Calculated properties

According to DFT (r2SCAN), Ga2B2As3Sb in Cm has an enthalpy of formation of -0.02 eV per atom.
According to r2SCAN+U, cubic Cs2PuI6 in Fm-3m has an enthalpy of formation of -1.48 eV per atom.
At the r2SCAN+U level, LuTiO3 perovskite shows an enthalpy of formation of -3.56 eV per atom.
According to r2SCAN+U, monoclinic Sr2HfMoO6 in P21/c has an enthalpy of formation of -3.18 eV per atom.